DFT results

Q: What does r2SCAN meta-GGA give for LaCuSn [P-6m2]?
A: The cell volume (Z = 1) is 76.11 Å³ and the volume per atom is 25.37 Å³.

Task: estimate the SevenNet-l3i5+D3(BJ) (machine-learned potential) result for Sc7GaN8 [I4/mmm].
Answer: cell volume 354.4 Å³ and number of atoms in the cell 32

Q: What does r2SCAN meta-GGA give for MgGa2Te4 [R3]?
A: The unit cell volume (hexagonal axes, 63 atoms) is 2188 Å³.

Q: What does DFT (PBE) give for BaAuSb [P63/mmc]?
A: The unit-cell volume (Z = 2) is 191.0 Å³.

Q: What does r2SCAN meta-GGA give for EuPtSi [P213]?
A: The volume of the unit cell is 264.5 Å³ and the number of atoms in the cell is 12.

Task: estimate the HSE06 hybrid DFT result for ZnGeO3 [Amm2].
Answer: volume of the unit cell (10 atoms) 143.5 Å³

Q: What does r2SCAN meta-GGA give for HgInPS [R3m]?
A: The cell volume (hexagonal axes, 12 atoms) is 310.2 Å³.

Q: What does Stillinger-Weber (force field) give for Zn4S2TeSe [I-42m]?
A: The cell volume V is 365.3 Å³ and the number of formula units Z is 2.

Task: estimate the r2SCAN meta-GGA result for CsRb2LuTa2O8 [P-3m1].
Answer: cell volume V 266.7 Å³, number of formula units Z 1 and volume per atom 19.05 Å³

Task: estimate the HSE12 result for V6CuNi [Pm-3].
Answer: unit cell volume 99.31 Å³, number of atoms in the cell 8 and volume per atom 12.41 Å³

Q: What does PET-MAD-S 1.6 (machine-learned potential) give for PtGeTe [P213]?
A: The unit cell volume is 249.9 Å³ and the number of atoms in the cell is 12.

Q: What does DFT (PBE) give for ordered Ru2Ge0.5Si0.5 [P-6m2] (remark: doubtful)?
A: The unit-cell volume (6 atoms) is 82.99 Å³.

Q: What does r2SCAN+rVV10 give for W4Mo3Te6S8 [R3]?
A: The volume of the unit cell (hexagonal axes) is 1372 Å³, the number of formula units Z is 3 and the volume per atom is 21.78 Å³.

Q: What does HSEsol give for potassium red bronze (KMo3O9)?
A: The cell volume (Z = 4) is 710.3 Å³.

Task: estimate the DFT (PBEsol) result for face-centered tetragonal indium.
Answer: unit cell volume 51.19 Å³ and number of atoms in the cell 2

Task: estimate the r2SCAN+rVV10 result for RbSbSe2 [P-1].
Answer: volume of the unit cell 281.1 Å³ and number of formula units Z 2

Task: estimate the rigid-ion Morse (force field) result for ZnSn2O5 [Cmcm].
Answer: cell volume V 412.1 Å³, number of formula units Z 4 and volume per atom 12.88 Å³

Task: estimate the r2SCAN+rVV10 result for K4Pu3ZrTe8 [R-3m].
Answer: cell volume (hexagonal axes, Z = 3) 1701 Å³

Task: estimate the WC result for ZrNbSi2As2 [P4mm].
Answer: unit-cell volume (Z = 1) 100.7 Å³

Q: What does MS1 give for Mg2STe [I-42d]?
A: The unit cell volume is 446.6 Å³, the number of atoms in the cell is 16 and the volume per atom is 27.91 Å³.

Q: What does MACE-MPA-0 (machine-learned potential) give for Ag5Ni3 [P2/m]?
A: The unit cell volume (Z = 1) is 123.0 Å³ and the volume per atom is 15.38 Å³.

Q: What does MACE-MPA-0 (machine-learned potential) give for wurtzite indium phosphide [P63mc]?
A: The unit cell volume (4 atoms) is 106.7 Å³.

Task: estimate the DFT (PBEsol) result for Al3GaN3P [Pm].
Answer: volume of the conventional unit cell 101.5 Å³ and number of formula units Z 1

Q: What does PW91 give for CoNiAl2 [Pmn21]?
A: The unit cell volume is 97.72 Å³ and the number of atoms in the cell is 8.

Q: What does RPBE+U give for HfZrSi2O8 [I-4m2]?
A: The conventional cell volume is 271.4 Å³ and the number of formula units Z is 2.

Q: What does PET-OMat-S (machine-learned potential) give for Si7C [P-43m]?
A: The volume of the conventional unit cell is 140.1 Å³, the number of atoms in the cell is 8 and the volume per atom is 17.52 Å³.

Task: estimate the SevenNet-l3i5 (machine-learned potential) result for ordered Mg1.5Cd0.5CuTe3 [Pm].
Answer: volume of the unit cell (12 atoms) 384.0 Å³ and volume per atom 32.00 Å³

Task: estimate the HSE06 hybrid DFT result for Cd2SiO4 (cadmium orthosilicate) [R-3].
Answer: unit cell volume (hexagonal axes, Z = 18) 1943 Å³

Q: What does r2SCAN meta-GGA give for IrPtP4 [P21/c]?
A: The unit cell volume is 372.0 Å³ and the number of formula units Z is 4.

Task: estimate the PW91 result for Cs2ZrF6 (cesium hexafluorozirconate) [P-3m1].
Answer: unit cell volume (9 atoms) 176.6 Å³ and volume per atom 19.62 Å³

Q: What does r2SCAN+D3(BJ)-ATM give for Cu3CS4 [I-42m]?
A: The unit-cell volume is 242.6 Å³ and the number of atoms in the cell is 16.

Q: What does r2SCAN meta-GGA give for Hf2MnAu [P4/mmm]?
A: The unit cell volume is 74.04 Å³ and the number of atoms in the cell is 4.